Computed values

r2SCAN meta-GGA run on Pb2Sb2O4BrCl in Amm2 finished: conventional cell volume = 391.9 Å³, number of formula units Z = 2
r2SCAN meta-GGA run on Na3Sr2PdO6 in C2/m finished: conventional cell volume (Z = 2) = 335.5 Å³
bond-order (force field) run on Cd₃SeTe₂ in P3m1 finished: conventional cell volume (Z = 1) = 190.5 Å³, volume per atom = 31.74 Å³
r2SCAN meta-GGA run on Co16Al15B in Cmmm finished: conventional cell volume = 712.3 Å³, number of formula units Z = 2
r2SCAN meta-GGA run on K₂LaYO₄ in P2/m finished: conventional cell volume = 138.4 Å³, number of formula units Z = 1
DFT-LDA run on SnO2 in P42/nmc finished: conventional cell volume = 66.58 Å³, number of formula units Z = 2, volume per atom = 11.10 Å³
DFT (PBEsol) run on Y₄Co₃Cu in Pmm2 finished: conventional cell volume = 157.8 Å³, number of formula units Z = 1
r2SCAN+rVV10 run on W₂SeTe₃ in P3m1 finished: conventional cell volume = 145.9 Å³, number of formula units Z = 1
DFT (PBEsol) run on zinc-blende ZnS in F4̄3m finished: conventional cell volume (8 atoms) = 153.9 Å³
DFT-LDA run on CaBiSe₃ in C2/m finished: conventional cell volume (20 atoms) = 601.1 Å³, volume per atom = 30.06 Å³
DFT (PBEsol) run on Zr4AgC2Bi in P-6m2 finished: conventional cell volume = 140.3 Å³, number of atoms in the cell = 8
vdW-DF3-opt2 run on CsTmCdTe₃ in Cmcm finished: conventional cell volume (24 atoms) = 860.6 Å³
r2SCAN meta-GGA run on B2 MgAu in Pm-3m finished: conventional cell volume (Z = 1) = 34.86 Å³
r2SCAN+rVV10 run on WMoSe3S in Pmn21 finished: conventional cell volume = 240.5 Å³, number of formula units Z = 2, volume per atom = 20.04 Å³
r2SCAN meta-GGA run on ordered Hf₂Sn₀.₅Si₀.₅C in P6̄m2 finished: conventional cell volume = 131.0 Å³, number of atoms in the cell = 8
DFT-LDA run on Pd4Cd3Al in I4/mmm finished: conventional cell volume = 247.5 Å³, number of formula units Z = 2
r2SCAN meta-GGA run on PuCoGa in C2/m finished: conventional cell volume = 216.8 Å³, number of formula units Z = 4, volume per atom = 18.07 Å³
r2SCAN meta-GGA run on Y3Cu3Al2In in Amm2 finished: conventional cell volume (Z = 2) = 353.7 Å³
r2SCAN+D3(BJ) run on Si2CGe in P63mc finished: conventional cell volume = 120.3 Å³, number of atoms in the cell = 8
rev-vdW-DF2 run on Hf₃ZrS₈ in C2/m finished: conventional cell volume = 519.3 Å³, number of formula units Z = 2
r2SCAN meta-GGA run on Y₅Ir₂ in C2/c finished: conventional cell volume (28 atoms) = 739.2 Å³
DFT (PBE) run on Zr₂As₃Se in P4mm finished: conventional cell volume (6 atoms) = 118.3 Å³
DFT (PBE) run on hexagonal ZnTe in P6₃mc finished: conventional cell volume (Z = 2) = 118.3 Å³
r2SCAN meta-GGA run on Zr2V2FeCo in Amm2 finished: conventional cell volume (Z = 4) = 373.0 Å³, volume per atom = 15.54 Å³
DFT (PBEsol) run on MgGaAlSe₂STe in P1 finished: conventional cell volume (Z = 1) = 180.3 Å³
r2SCAN meta-GGA run on PrIr₂Ga₂ in P4/nmm finished: conventional cell volume = 186.6 Å³, number of formula units Z = 2
DFT-LDA run on Ce₃In in Pm3̄m finished: conventional cell volume = 99.25 Å³, number of formula units Z = 1, volume per atom = 24.81 Å³
r2SCAN meta-GGA run on SrCu₂Al₃ in P6/mmm finished: conventional cell volume (Z = 1) = 107.4 Å³
DFT (PBEsol) run on PtAg3 in Pm-3m finished: conventional cell volume = 64.41 Å³, number of formula units Z = 1
HISS run on EuPt₄Ag in F4̄3m (remark: not the ground state) finished: conventional cell volume (Z = 4) = 436.7 Å³
r2SCAN+rVV10 run on Sr₂PI in R3̄m finished: conventional cell volume (hexagonal axes, Z = 3) = 409.4 Å³
DFT (PBEsol) run on AuSnBi in F4̄3m finished: conventional cell volume = 318.2 Å³, number of atoms in the cell = 12, volume per atom = 26.52 Å³